{"formula": "Sc4CuAgGa2", "sg": "R-3m", "xc": "r2SCAN meta-GGA", "CIELAB lightness L*": 74, "CIELAB a*": -1, "b* (CIELAB color)": 5, "chroma (C*_ab)": 5}
{"formula": "Cs2Cr4O13", "sg": "P21/c", "xc": "r2SCAN shifted to the HSE06 gap", "RI at 589 nm (along b)": 1.99, "refractive index at 589 nm in a direction 11° from the a axis": 2.02, "refractive index n for 589 nm light polarised at 23° to the c axis": 2.04}
{"formula": "Zn2SnSiP4", "sg": "I-4", "case": "electrons as charge carriers", "xc": "HSE06 with spin–orbit coupling", "largest ratio of power factor to scattering time at 300 K with a thermopower of at least 100 μV/K in magnitude [×10¹⁰ W/(m K² s)]": 5.6, "largest ratio of power factor to scattering time at 600 K with a thermopower of at least 100 μV/K in magnitude [×10¹⁰ W/(m K² s)]": 42}
{"formula": "LiBSe2", "sg": "I-42d", "case": "external pressure of 4.5 GPa", "xc": "r2SCAN+D3(BJ)", "cell volume per atom [A^3/atom]": 16.3}
{"formula": "Mg4TiN4(-221)", "sg": "P-1", "case": "top layer Mg4TiN4, then Mg4TiN4, from the bulk band edges", "xc": "r2SCAN meta-GGA", "CBM depth below vacuum [eV]": 1.99}
{"formula": "TaNbO5(20-1)", "sg": "Cc", "case": "top layer O, then O, O, Ta, a half-occupied layer of O and Nb, from the bulk band edges", "xc": "r2SCAN meta-GGA", "CBM depth below vacuum [eV]": 6.24}
{"formula": "Ca5B3O9F", "sg": "Cm", "case": "external pressure of 6 GPa", "xc": "r2SCAN meta-GGA", "average high-frequency dielectric constant": 2.837, "n_∞ (orientational average)": 1.684}
{"formula": "FeB-type YPt", "xc": "r2SCAN meta-GGA", "remark": "without LO-TO splitting", "top zone-centre optical mode [cm^-1]": 183}
{"formula": "BaGa2Se2S2", "sg": "Cccm", "case": "at 600 K", "xc": "r2SCAN+rVV10", "frequency ω at which the normalized cumulative κ_L of 100 nm grains reaches 50% [cm^-1]": 53, "frequency ω at which the normalized cumulative κ_L of 100 nm grains reaches 90% [cm^-1]": 161}
{"formula": "VRuSb", "sg": "P63/mmc", "case": "spin polarization neglected", "xc": "r2SCAN meta-GGA", "formation energy from the elements [eV/atom]": -0.01}
{"formula": "VWO4(001)", "sg": "Pbcn", "xc": "r2SCAN meta-GGA", "workfunction [eV]": 4.72}
{"formula": "WCrRuPt", "sg": "Pmmm", "xc": "r2SCAN meta-GGA", "Im ε_inter at ħω = 3 eV": 27, "Im ε_inter at ħω = 5 eV": 10}